{"compound": "trigonal Ag3O", "space_group": "P-31m", "method": "DFT (PBE)", "B_0 [GPa]": 97}
{"compound": "monoclinic CuAl5", "space_group": "P2/m", "method": "r2SCAN meta-GGA", "B_0 [GPa]": 101}
{"compound": "hcp magnesium", "system": "at 1 GPa", "method": "PET-OMAD-S (machine-learned potential)", "B_0 [GPa]": 39, "expt.": "Mg (P63/mmc) at ambient pressure: bulk modulus = 34 GPa (polycrystal, 293 K)"}
{"compound": "tetragonal TiTaWAl5", "space_group": "P4/mmm", "method": "PET-OMAD-S (machine-learned potential)", "B_0 [GPa]": 131}
{"compound": "tetragonal InGa2AlAs4", "space_group": "I-42m", "method": "DFT (PBEsol)", "B_0 [GPa]": 66}
{"compound": "delafossite copper scandium oxide", "space_group": "R-3m", "method": "DFT (PBEsol)", "B_0 [GPa]": 148}
{"compound": "CaGaSnH", "space_group": "P3m1", "method": "DFT (PBEsol)", "B_0 [GPa]": 47}
{"compound": "BaAlSi3", "space_group": "I4mm", "method": "r2SCAN meta-GGA", "B_0 [GPa]": 66}